r²SCAN gives La6InGe2 [P-62m] a V/N of 31.0 Å^3/atom. r²SCAN predicts that RbSO4F [P-1, triclinic] has a n(F 2p) per atom summed over filled states of 5.1 and a barycentre of the filled part of the F 2p band referenced to the valence band edge E_v of -4.31 eV. r²SCAN gives Sc5Mg24 [I-43m, cubic] a formation energy of -0.01 eV/atom. r2SCAN+rVV10 gives Ba4TiSb4 [P42/nmc, tetragonal] an averaged Ba self-IFC of 50 N/m, an averaged Ti self-IFC of 165 N/m and an averaged Sb self-IFC of 76 N/m. r²SCAN predicts that CaLaSi4 [I-4m2, tetragonal] has a n(La 5d) per atom summed over filled states of 2.4, a La 5d-band center vs. E_F (occupied states) of -2.84 eV, a n(La 4f) per atom summed over filled states of 0.2, a La 4f-band center vs. E_F (occupied states) of -1.65 eV, a n(Si 3p) per atom summed over filled states of 3.0 and a Si 3p-band center vs. E_F (occupied states) of -3.80 eV. r²SCAN predicts that double perovskite Ba2YSbO6 [Fm-3m] has a formation energy of -3.02 eV/atom. HSE gives substitutional Sc on the Ti site at the C49-TiSi2(021)/Si(110) interface (1.19×10¹⁴ cm⁻²) (remark: an idealized interface; the same calculation in r2SCAN failed its lab check) a barrier height for electrons (Φ_B,n) of 0.55 eV and a valence-band Schottky barrier of 0.60 eV. r2SCAN+U predicts that NiCoO3 [P-1] has a first-neighbor distance r(Co–O) of 1.83 Å and a first-neighbor distance r(Ni–O) of 1.97 Å. r2SCAN+rVV10 gives Fm-3m PbSe(110) on F-43m ScNiBi(110) a W_sep of 1.82 J/m² and a shortest distance across the interface of 2.42 Å. HSE gives CsZn2GaSe4 [I222, orthorhombic] an electron effective mass m* of 0.27 m_0. r²SCAN gives MnAlCm3S7 [P63, hexagonal] a theoretical E_g (with SOC) of 1.81 eV. r2SCAN+U gives BaNiMo2O8 [R-3, rhombohedral] a magnetic moment of 0.17 μB/atom. r2SCAN+rVV10 gives La4BiNSe2 [Cmcm, orthorhombic] a CIE L* of 61, a CIE a* of -2, a color parameter b* of -3 and a chroma (C*_ab) of 4. r²SCAN predicts that strontium magnesium molybdate [I4/m, tetragonal] has a pressure coefficient of the band gap dE_g/dP of 10.2 meV/GPa, a theoretical volume deformation potential of the band gap a_V of -1.46 eV, a theoretical volume deformation potential of the minimum direct band gap of -1.44 eV and a bulk modulus of 143 GPa. r2SCAN with HSE06 band edges predicts that Si_Al in Ca3AlP3 [Pnma, orthorhombic] (at the defect's most favorable μ limit) (remark: further charges may be stable) has a formation energy with the Fermi level at midgap of 0.50 eV. r2SCAN+rVV10 predicts that C16H18Cl2N2Pd [P-1, triclinic] has a first-neighbor distance r(H–C) of 1.08 Å, a first-neighbor distance r(N–C) of 1.30 Å, a shortest C–C distance of 1.38 Å, a first-neighbor distance r(N–Pd) of 2.02 Å and a first-neighbor distance r(Pd–Cl) of 2.30 Å. r²SCAN predicts that CoSb2-type iridium pernitride has an electron effective mass m* of 1.60 m_0. r²SCAN gives Ba2CuMoO6 [I4/mmm, tetragonal] a formation energy of -2.38 eV/atom. PBEsol+D3(BJ) predicts that CdZn [Pm-3m, cubic] (remark: doubtful) has an average v_F of 12.61 10⁵ m/s. HSE03 predicts that a (100)-oriented Pd8Al2Sb surface [C2/m, monoclinic] (film thickness 13.2 Å) has a theoretical energy band gap of 0.00 eV. r²SCAN predicts that Pd5Au2In [I4/mmm, tetragonal] has an average net Bader charge per Pd atom of -0.14 e, an average net Bader charge per Au atom of -0.10 e and an average net Bader charge per In atom of 0.87 e. HSE gives the (S_Ge–Sn_Ge) defect complex in germanium an association energy for S_Ge^{••} + Sn_Ge^{×} -> (S_Ge–Sn_Ge)^{••} (positive if bound) of 0.31 eV, an association energy for S_Ge^{•} + Sn_Ge^{×} -> (S_Ge–Sn_Ge)^{•} (positive if bound) of 0.27 eV and an association energy for S_Ge^{×} + Sn_Ge^{×} -> (S_Ge–Sn_Ge)^{×} (positive if bound) of 0.24 eV. r²SCAN predicts that YScHf2As4 [P2/m, monoclinic] has a theoretical E_g (with SOC) of 0.00 eV. BLYP gives Y2Ir4RhB4 [Fmmm] (remark: doubtful: the average over energy may be far from the value at the Fermi level itself, and can even change the other way) a N(E) within ~0.4 eV of E_F of 0.280 states/eV per atom.